DFT results

crystal & space group & system & method & remark & result \\
\hline
InSb2Se & - & sheet, two layers, turned 180°, Sb over Se & rVV10 & - & electronic density of states near the Fermi level (within about 0.2 eV) 0.419 states/eV per atom \\
Cs$_{2}$MoF$_{5}$ & P4/mmm, #123 & +1.5% biaxial strain in the (001) plane & DFT-HSE06 & not the ground state & (001) out-of-plane strain -0.263 % \\
LiBeP & P4/nmm, #129 & - & DFT-r2SCAN & - & isochoric specific heat capacity (298 K) 1.27 J/(g K) \\
Zr$_{3}$MoIr$_{2}$ & Cmmm, #65 & - & DFT-PBEsol & without LO-TO splitting & highest-frequency Γ mode without LO–TO splitting 230 cm⁻¹ \\
Rb$_{2}$LiRh$_{3}$F$_{12}$ & R$\bar{3}$m, #166 & - & r²SCAN shifted to the HSE06 gap & - & RI (long-wavelength limit) 1.67; high-frequency dielectric constant 2.80; RI at 589 nm 1.72; birefringence in the long-wavelength limit 0.039; double refraction for 589 nm light 0.068; V$_{d}$ 20 \\
Sr5AlI5 & C2/m & - & r²SCAN+rVV10 & - & energy above the convex hull 16 meV atom⁻¹; cohesive energy E$_{c}$ 3.25 eV per atom; calculated density 3.90 g/cm^3; formation energy with SOC -1.356 eV per atom \\
Heusler MnNi$_{2}$Sb & Fm$\bar{3}$m, #225 & +2% uniaxial strain along [001] & DFT-r2SCAN & - & calculated band gap E$_{g}$ 0.0 eV \\
ScSe$_{2}$ & C2/m, #12 & - & DFT-r2SCAN & - & frequency ω of the strongest infrared-active mode 200 cm⁻¹; IR intensity of the most intense mode 707 km/mol; ΣI_IR 1480 km/mol; wavenumber of the highest-lying longitudinal polar phonon 302 cm⁻¹ \\
Si$_{2}$BAs & I$\bar{4}$2d, #122 & holes & HSE06 + SOC & - & maximum power factor divided by relaxation time at 300 K 12 ×10¹⁰ W/(m K² s); maximum power factor divided by relaxation time at 600 K 40 ×10¹⁰ W/(m K² s); maximum power factor divided by relaxation time at 900 K 76 ×10¹⁰ W/(m K² s) \\
Sr$_{3}$BN$_{3}$ & P4/mmm, #123 & at 600 K & DFT-r2SCAN & - & phonon thermal conductivity in the a direction inside one 100 nm grain 2.2 W/m·K; lattice thermal conductivity along the b axis within a single 100 nm grain 2.2 W/m·K; κ$_{L}$ along c in a single 100 nm grain 1.6 W/m·K \\
HfTi$_{3}$Mn$_{8}$ & P3m1, #156 & - & DFT-r2SCAN & - & shear modulus μ 91.9 GPa; Young's modulus E 204 GPa; lateral contraction ratio ν 0.11; calculated density 7.20 g/cm^3; K 87.7 GPa; universal anisotropy index A^U 0.02 \\
Co2NiInC & P4/mmm & - & DFT-r2SCAN & - & cobalt electric field gradient (V$_{zz}$) -2.19 ×10²¹ V/m²; EFG asymmetry parameter η at the Co site 0.50; size of the Co NMR quadrupolar coupling C$_{Q}$ 22.2 MHz; Co NQR frequency ν$_{NQR}$ (highest line) 4.64 MHz; nickel electric field gradient (V$_{zz}$) 1.62 ×10²¹ V/m²; EFG asymmetry parameter η at the Ni site 0.00 \\
VH2 & I4/mmm & - & DFT-r2SCAN & - & shear modulus μ 65 GPa; Young's modulus E 166 GPa \\
FeB-structured TiB(210)/Al$_{3}$Sc(111) interface & - & - & r²SCAN+rVV10 & this method failed its lab check & ideal work of separation 3.35 J m⁻²; metal–substrate work of adhesion W$_{a}$ (not exceeding 2σ_metal) 3.00 J m⁻²; wetting angle 0 ° \\
low quartz (SiO$_{2}$) & - & V$_{\mathrm{Si}}$-Hf$_{\mathrm{Si}}$ pair & DFT-HSE06 & the host may rearrange around Hf_Si–v_Si(-1); Hf_Si–v_Si can rearrange into a lower defect & total magnetic moment in charge state -1 1 μ_B \\
PdCuAu$_{5}$ & Cmmm, #65 & - & DFT-r2SCAN & - & mean imaginary part of the interband dielectric function from 800 to 2500 nm 23 \\
ZnGa$_{2}$GeN$_{4}$ & I$\bar{4}$2m, #121 & V$_{\mathrm{Ge}}$ center & r²SCAN with HSE06 band edges & further charges may be stable & transition level ε(+1/0) measured from the VBM 1.70 eV; transition level ε(+1/0) measured down from the CBM 1.29 eV; transition level ε(0/-1) measured from the VBM 2.03 eV; transition level ε(0/-1) measured down from the CBM 0.96 eV; transition level ε(-1/-2) measured from the VBM 2.49 eV; transition level ε(-1/-2) measured down from the CBM 0.50 eV \\
Gd$_{1.25}$La$_{0.75}$O$_{3}$ & P$\bar{3}$m1, #164 & random alloy & DFT-r2SCAN & - & enthalpy of mixing 12.9 meV atom⁻¹; mixing enthalpy interaction parameter 0.137 eV per shared site; calculated density 7.70 g/cm^3; relative volume deviation from Vegard's law 0.2 % \\
Ta$_{3}$Be$_{2}$ & P4/mbm, #127 & - & DFT-r2SCAN & - & enthalpy of formation -0.2 eV per atom \\
RbTl(H$_{2}$PO$_{4}$)$_{2}$ & P2$_{1}$, #4 & - & DFT-r2SCAN & - & rubidium electric field gradient (V$_{zz}$) 3.43 ×10²¹ V/m²; EFG asymmetry parameter η at the Rb site 0.74; size of the Rb NMR quadrupolar coupling C$_{Q}$ 11.1 MHz; Rb NQR frequency ν$_{NQR}$ (highest line) 6.03 MHz; thallium electric field gradient (V$_{zz}$) 6.01 ×10²¹ V/m²; EFG asymmetry parameter η at the Tl site 0.44 \\
Sr$_{4}$AsNTe & Cmcm, #63 & electrons & HSE06 + SOC & - & thermopower S with 1e+18 carriers/cm³ at 900 K -510 μV/K; thermopower S with 1e+19 carriers/cm³ at 900 K -317 μV/K; thermopower S with 1e+20 carriers/cm³ at 900 K -140 μV/K \\
TaSn$_{2}$ & Fddd, #70 & - & DFT-r2SCAN & - & F$_{vib}$ including zero-point energy at 50 K 21 meV atom⁻¹; F$_{vib}$ including zero-point energy at 100 K 15 meV atom⁻¹; F$_{vib}$ including zero-point energy at 200 K -11 meV atom⁻¹; F$_{vib}$ including zero-point energy at 298 K -49 meV atom⁻¹; F$_{vib}$ including zero-point energy at 600 K -208 meV atom⁻¹; F$_{vib}$ including zero-point energy at 1000 K -480 meV atom⁻¹ \\
CsCu$_{3}$O$_{2}$ & P$\bar{3}$m1, #164 & electrons & r²SCAN + SOC & - & maximum power factor divided by relaxation time at 300 K 14 ×10¹⁰ W/(m K² s); maximum power factor divided by relaxation time at 600 K 38 ×10¹⁰ W/(m K² s); maximum power factor divided by relaxation time at 900 K 57 ×10¹⁰ W/(m K² s) \\
C$_{6}$H$_{15}$N$_{3}$O$_{7}$ & P2$_{1}$, #4 & - & r²SCAN+rVV10 shifted to the HSE06 gap & - & n(589 nm) at 8° from the a axis 1.51; refractive index for 589 nm light polarised parallel to the b-axis 1.62; index of refraction at 589 nm almost perpendicular to the ab-plane 1.62 \\